1. KICl4 (I4/mcm): r²SCAN+rVV10 mean net atomic charge of K from Bader analysis 0.87 e, mean net atomic charge of I from Bader analysis 1.19 e, mean net atomic charge of Cl from Bader analysis -0.51 e
2. rhombohedral Co2Fe3Ti(PO4)6 (R3, rhombohedral): r²SCAN+U Co 3d orbital occupancy per atom 7.0, centre of gravity of the occupied Co 3d states with respect to the top of the valence band -3.57 eV, Fe 3d orbital occupancy per atom 5.6, centre of gravity of the occupied Fe 3d states with respect to the top of the valence band -5.60 eV, Ti 3d orbital occupancy per atom 1.9, centre of gravity of the occupied Ti 3d states with respect to the top of the valence band -4.13 eV
3. triclinic KSn2MoF8 (P-1, triclinic): r²SCAN+U local magnetic moment on Mo 1.75 μ_B
4. monoclinic Ni2Pt8Ge (C2/m, monoclinic): DFT (r2SCAN) Ni–Pt nearest-neighbor distance 2.52 Å, Pt–Ge nearest-neighbor distance 2.60 Å, Pt–Pt nearest-neighbor distance 2.69 Å
5. HfNb2C2 (R-3m): DFT (r2SCAN) ρλ along the c-axis 23.72 10⁻¹⁶ Ω m²
6. tetragonal ZrRuIn5 (P4/mmm, tetragonal): DFT (r2SCAN) modulus of elasticity in shear 41.9 GPa, Young's modulus of elasticity 110 GPa, ν 0.31, density 8.41 g/cm3, modulus of hydrostatic compression 96.4 GPa, universal anisotropy factor AU 0.15
7. rhombohedral K4RhIr3S8 (R-3m, rhombohedral): hybrid DFT (HSE06) calculated band gap 1.98 eV
8. rhombohedral Te (R-3, rhombohedral), at T = 300 K: r²SCAN+rVV10 median mean free path (MFP) of heat-conducting phonons 10 nm, v_median of heat-carrying phonons 1.3 km/s, median phonon lifetime (heat-carrying modes) 7.9 ps
9. tetragonal FeCuAl (P4/nmm, tetragonal): DFT (r2SCAN) volume magnetization μ0M 0.73 T, P(EF) -33 %
10. tetragonal SrFe4Al8 (I4/mmm, tetragonal): DFT (r2SCAN) (remark: metallic, and in good metals electrons carry most of the heat) bulk/shear modulus ratio 1.26, longitudinal elastic wave velocity (vl) 6.72 km/s, transverse sound velocity 4.18 km/s, Debye sound velocity vD 4.60 km/s, Debye temperature θD 552 K, theoretical minimum κL 1.4 W/mK
11. Mg2NiCu3 (R-3m), (01-12) surface, ending in half a plane of Cu over Mg: DFT (r2SCAN) isotropic surface stress f (tensile positive) 1.1 N/m
12. trigonal AgMgScF6 (P-31c, trigonal): DFT (r2SCAN) E_hull 52 meV atom⁻¹, cohesive energy (E_coh) 4.92 eV atom⁻¹, density 3.83 g/cm3